r2SCAN gives BiRhTi (space group F-43m, #216) an isochoric heat capacity (50 K) of 21.9 J/(mol K), an isochoric heat capacity (100 K) of 48.3 J/(mol K), an isochoric heat capacity (200 K) of 66.0 J/(mol K), an isochoric heat capacity (298 K) of 70.8 J/(mol K), an isochoric heat capacity (600 K) of 73.8 J/(mol K) and an isochoric heat capacity (1000 K) of 74.4 J/(mol K).

r2SCAN gives Pt₃Co₁₃ (space group P-6m2, #187) an isochoric heat capacity (50 K) of 98 J/(mol K), an isochoric heat capacity (100 K) of 242 J/(mol K), an isochoric heat capacity (200 K) of 347 J/(mol K), an isochoric heat capacity (298 K) of 374 J/(mol K), an isochoric heat capacity (600 K) of 392 J/(mol K) and an isochoric heat capacity (1000 K) of 397 J/(mol K).

r2SCAN predicts that Ni₄MgSr (space group F-43m, #216) has an energy above hull of 121 meV/atom, a cohesive energy of 3.67 eV/atom, a states at Fermi level of 0.70 per eV per atom, an unenhanced Sommerfeld coefficient of 9.84 mJ/(mol K²) and a density of 6.46 g/cm³.

r2SCAN predicts that Ni₃TiSc₂ (space group Immm, #71) has an energy above hull of 0.0 meV/atom, a cohesive energy of 4.91 eV/atom, a states at Fermi level of 0.54 per eV per atom, an unenhanced Sommerfeld coefficient of 7.68 mJ/(mol K²) and a density of 5.71 g/cm³.

r2SCAN predicts that HfNiSi (space group F-43m) has an isochoric heat capacity (50 K) of 12.6 J/(mol K), an isochoric heat capacity (100 K) of 35.1 J/(mol K), an isochoric heat capacity (200 K) of 59.1 J/(mol K), an isochoric heat capacity (298 K) of 66.9 J/(mol K), an isochoric heat capacity (600 K) of 72.9 J/(mol K) and an isochoric heat capacity (1000 K) of 74.1 J/(mol K).

r²SCAN+rVV10 gives RhLaCa (space group R-3m, #166) an energy above hull of 100 meV/atom, a cohesive energy of 4.51 eV/atom, a states at Fermi level of 0.34 per eV per atom, an unenhanced Sommerfeld coefficient of 2.43 mJ/(mol K²) and a density of 4.99 g/cm³.

r2SCAN predicts that Mg₂Te₃O₈ (space group C2/c, #15) has a vibrational entropy (50 K) of 21 J/(mol K), a vibrational entropy (100 K) of 70 J/(mol K), a vibrational entropy (200 K) of 173 J/(mol K), a vibrational entropy (298 K) of 261 J/(mol K), a vibrational entropy (600 K) of 456 J/(mol K) and a vibrational entropy (1000 K) of 614 J/(mol K).

PBEsol gives SrSi₂ (space group P4₃32, #212) a lowest optical phonon at the zone centre (negative if imaginary) of 62.09 cm⁻¹, a mean linear thermal expansion coefficient at 300 K of 11.14 10⁻⁶/K, a mean Grüneisen parameter at 300 K of 1.294, a heat capacity at constant pressure at 300 K of 68.49 J/(mol K) and an entropy at 298.15 K of 91.86 J/(mol K).

PBEsol+DMFT predicts that Ga₂Fe₆N (space group P4/mmm, #123) (biaxially strained by +2.4% in the (001) plane) has an electronic heat capacity coefficient γ of 167.04 mJ/(mol K²).

r2SCAN predicts that amorphous Fe70B25Co5 (remark: a learned potential made the glass) has a vibrational entropy at 300 K of 2.86 k_B per atom and a zero-point energy of 52.3 meV/atom.

r2SCAN gives Al₁₈Mo₂Mg₃ (space group Fd-3m, #227) a specific heat at 300 K of 0.705 J/(g K) and an electrons part of heat capacity of 5 J/(mol K).

r2SCAN gives Ba2CaMg (space group Imm2) an energy above hull of 50 meV/atom, a cohesive energy of 1.97 eV/atom, a states at Fermi level of 0.77 per eV per atom, an unenhanced Sommerfeld coefficient of 7.24 mJ/(mol K²) and a density of 2.93 g/cm³.

r2SCAN predicts that Cu₆Mg₆La (space group Immm, #71) has an energy above hull of 56 meV/atom, a cohesive energy of 2.97 eV/atom, a states at Fermi level of 0.48 per eV per atom, an unenhanced Sommerfeld coefficient of 14.8 mJ/(mol K²) and a density of 4.98 g/cm³.

r²SCAN+U predicts that cryolite-type FeNa₃F₆ has a vibrational entropy (50 K) of 21 J/(mol K), a vibrational entropy (100 K) of 74 J/(mol K), a vibrational entropy (200 K) of 179 J/(mol K), a vibrational entropy (298 K) of 260 J/(mol K), a vibrational entropy (600 K) of 422 J/(mol K) and a vibrational entropy (1000 K) of 546 J/(mol K).

r2SCAN predicts that ZrTi2Fe (space group P4/mmm) has an energy above hull of 75 meV/atom, a cohesive energy of 4.97 eV/atom, a states at Fermi level of 1.14 per eV per atom, an unenhanced Sommerfeld coefficient of 10.72 mJ/(mol K²) and a density of 6.01 g/cm³.

r2SCAN gives amorphous Zr50N35Ta10Si5 (remark: a learned potential made the glass) a vibrational entropy at 300 K of 3.01 k_B per atom and a zero-point energy of 51.4 meV/atom.

r2SCAN gives CuPdBa₂ (space group P2₁/m, #11) an energy above hull of 37 meV/atom, a cohesive energy of 3.32 eV/atom, a states at Fermi level of 0.66 per eV per atom, an unenhanced Sommerfeld coefficient of 6.20 mJ/(mol K²) and a density of 5.83 g/cm³.

r2SCAN predicts that Al₃MgY₅ (space group P6₃/mcm, #193) has an energy above hull of 29 meV/atom, a cohesive energy of 4.01 eV/atom, a states at Fermi level of 0.80 per eV per atom, an unenhanced Sommerfeld coefficient of 17.01 mJ/(mol K²) and a density of 3.94 g/cm³.

r2SCAN gives La8CuAu2 (space group C2/m) an energy above hull of 15 meV/atom, a cohesive energy of 4.20 eV/atom, a states at Fermi level of 0.90 per eV per atom, an unenhanced Sommerfeld coefficient of 23.2 mJ/(mol K²), a density of 7.75 g/cm³ and a formation energy with spin-orbit coupling of -0.375 eV/atom.

r2SCAN predicts that HfCaAs₂ (space group R-3m, #166) has an energy above hull of 0.0 meV/atom, a cohesive energy of 4.90 eV/atom, a states at Fermi level of 0.11 per eV per atom, an unenhanced Sommerfeld coefficient of 1.00 mJ/(mol K²), a density of 6.72 g/cm³ and a formation energy with spin-orbit coupling of -1.358 eV/atom.

PBEsol+DMFT gives the (10-10) surface of Ni5Al (space group P-62m) (11.2 Å film) an electronic heat capacity coefficient γ of 56.898 mJ/(mol K²).

r²SCAN, harmonic predicts that tetragonal zircon VBiO₄ has a ratio of the lowest phonon gap's upper edge to its lower (1 if there is no gap) by r2SCAN of 1.61, a zero-point energy by r2SCAN of 63.5 meV per atom and a vibrational entropy at 298 K by r2SCAN of 147.6 J/(mol K).

PBEsol+DMFT gives Ca2Ni3As (space group R-3m) (+3.6% shear strain between [0001] and [11-20]) an electronic heat capacity coefficient γ of 9.222 mJ/(mol K²).

r²SCAN, harmonic, at constant volume gives PtIn6Ga2O8 (space group Fm-3m) a harmonic heat capacity at 298 K by r2SCAN of 354 J/(mol K).

r2SCAN predicts that GaTi₃C (space group Cmcm, #63) has an energy above hull of 0.0 meV/atom, a cohesive energy of 5.66 eV/atom, a states at Fermi level of 0.63 per eV per atom, an unenhanced Sommerfeld coefficient of 7.40 mJ/(mol K²) and a density of 5.33 g/cm³.

r2SCAN gives FeNbB (space group Pnma, #62) an energy above hull of 55 meV/atom, a cohesive energy of 6.28 eV/atom, a states at Fermi level of 0.27 per eV per atom, an unenhanced Sommerfeld coefficient of 1.92 mJ/(mol K²) and a density of 7.84 g/cm³.

r²SCAN+rVV10 predicts that InCr2Te4 (space group Fd-3m) has an energy above hull of 21 meV/atom, a cohesive energy of 3.31 eV/atom, a states at Fermi level of 0.31 per eV per atom, an unenhanced Sommerfeld coefficient of 5.11 mJ/(mol K²), a density of 5.99 g/cm³ and a formation energy with spin-orbit coupling of -0.422 eV/atom.

PBEsol+DMFT gives Ni2CuAl4 (space group C2/m) an electronic heat capacity coefficient γ of 6.006 mJ/(mol K²).

r2SCAN gives Zn₄Au₂Ag₃ (space group C2/m, #12) an energy above hull of 13 meV/atom, a cohesive energy of 2.50 eV/atom, a states at Fermi level of 0.25 per eV per atom, an unenhanced Sommerfeld coefficient of 5.31 mJ/(mol K²), a density of 11.48 g/cm³ and a formation energy with spin-orbit coupling of -0.133 eV/atom.

r2SCAN predicts that ordered Cu₂Cd₀.₅Zn₀.₅SnS₄ (space group P-42m, #111) has an isochoric heat capacity (50 K) of 60.0 J/(mol K), an isochoric heat capacity (100 K) of 113.6 J/(mol K), an isochoric heat capacity (200 K) of 165.6 J/(mol K), an isochoric heat capacity (298 K) of 182.4 J/(mol K), an isochoric heat capacity (600 K) of 195.2 J/(mol K) and an isochoric heat capacity (1000 K) of 197.6 J/(mol K).

r2SCAN predicts that Zn₄Au₃Ag₂Cu₂ (space group P-3m1, #164) has an energy above hull of 99 meV/atom, a cohesive energy of 2.76 eV/atom, a states at Fermi level of 0.27 per eV per atom, an unenhanced Sommerfeld coefficient of 7.0 mJ/(mol K²), a density of 11.54 g/cm³ and a formation energy with spin-orbit coupling of -0.067 eV/atom.

r²SCAN+rVV10 gives AuBa₂Te₂F₂ (space group P-4m2, #115) an isochoric heat capacity (50 K) of 80.5 J/(mol K), an isochoric heat capacity (100 K) of 131.6 J/(mol K), an isochoric heat capacity (200 K) of 161.0 J/(mol K), an isochoric heat capacity (298 K) of 168.0 J/(mol K), an isochoric heat capacity (600 K) of 172.9 J/(mol K) and an isochoric heat capacity (1000 K) of 174.3 J/(mol K).